Calculated properties

Within r2SCAN, the titanium 2p core state in L12 Pd3Ti (reference: titanium, in space group 194) is found to have a core-electron binding energy (CEBE) measured from the Fermi level of 455.15 eV, a core-level shift of 1.35 eV, an initial-state BE shift of 1.73 eV and a final-state contribution to the core-level shift of -0.38 eV. Within r2SCAN, the tin 3d core state in tetragonal intermetallic Ca5Zn2Sn (I4/mcm, tetragonal) (reference: white tin, in space group 141) is found to have a core-electron binding energy (CEBE) measured from the Fermi level of 484.26 eV, a core-level shift of -0.64 eV, an initial-state BE shift of -0.75 eV and a final-state contribution to the core-level shift of 0.11 eV. The manganese 2p core state in L10 PdMn (reference: ferromagnetic MnP, in space group 62) was studied in r2SCAN, where its core-electron binding energy (CEBE) measured from the Fermi level equals 639.56 eV, its core-level shift equals 0.86 eV, its initial-state BE shift equals 0.29 eV and its final-state contribution to the core-level shift equals 0.57 eV. Within r2SCAN, the nitrogen 1s core state in orthorhombic Ca2InN (calcium indium nitride) (Cmcm, orthorhombic) (reference: TiN, in space group 225) is found to have a core-electron binding energy (CEBE) measured from the Fermi level of 394.18 eV, a core-level shift of -2.99 eV, an initial-state BE shift of -2.94 eV and a final-state contribution to the core-level shift of -0.05 eV. The scandium 2p3/2 core state in AlB2-type scandium diboride was studied in HSE06, where its core-electron binding energy (CEBE) measured from the Fermi level equals 397.57 eV. The cobalt 2p core state in C15 Co2Nb (reference: CoTe2, in space group 164) was studied in r2SCAN, where its core-electron binding energy (CEBE) measured from the Fermi level equals 778.56 eV, its core-level shift equals 0.50 eV, its initial-state BE shift equals 0.87 eV and its final-state contribution to the core-level shift equals -0.37 eV. Within r2SCAN, the Mo 3d core level of Mo9Se11 (Cmcm) (reference: molybdenum, in space group 229) is found to have a core-electron binding energy (CEBE) measured from the Fermi level of 227.17 eV, a core-level shift of -0.73 eV, an initial-state BE shift of -0.59 eV and a final-state contribution to the core-level shift of -0.14 eV. The Cu 2p core level of Pd4Pt5Cu2 (C2/m) (reference: copper, in space group 225) was studied in r2SCAN, where its core-electron binding energy (CEBE) measured from the Fermi level equals 931.77 eV, its core-level shift equals -0.93 eV, its initial-state BE shift equals -0.95 eV and its final-state contribution to the core-level shift equals 0.02 eV. The tantalum 4f7/2 core state in rutile-type tantalum dioxide was studied in HSE06, where its core-electron binding energy (CEBE) measured from the Fermi level equals 23.76 eV. Within r2SCAN, the titanium 2p core state in C54-titanium disilicide (reference: titanium, in space group 194) is found to have a core-electron binding energy (CEBE) measured from the Fermi level of 453.44 eV, a core-level shift of -0.36 eV, an initial-state BE shift of -0.60 eV and a final-state contribution to the core-level shift of 0.23 eV. Within r2SCAN, the boron 1s core state in cubic scandium dodecaboride (Fm-3m, cubic) (reference: ZrB2, in space group 191) is found to have a core-electron binding energy (CEBE) measured from the Fermi level of 187.01 eV, a core-level shift of -0.89 eV, an initial-state BE shift of -1.01 eV and a final-state contribution to the core-level shift of 0.11 eV. Within r2SCAN, the Ni 2p core level of Ni2Ge (P63/mmc) (reference: NiAl, in space group 221) is found to have a core-electron binding energy (CEBE) measured from the Fermi level of 852.48 eV, a core-level shift of -0.32 eV, an initial-state BE shift of -0.17 eV and a final-state contribution to the core-level shift of -0.15 eV. Within r2SCAN, the V 2p core level of alpha-VIr (Cmmm) (reference: vanadium, in space group 229) is found to have a core-electron binding energy (CEBE) measured from the Fermi level of 512.80 eV, a core-level shift of 0.70 eV, an initial-state BE shift of 0.69 eV and a final-state contribution to the core-level shift of 0.02 eV. The titanium 2p3/2 core state in cubic Ti3AlC4 (titanium aluminum carbide) (Pm-3m, cubic) was studied in HSE06, where its core-electron binding energy (CEBE) measured from the Fermi level equals 453.98 eV.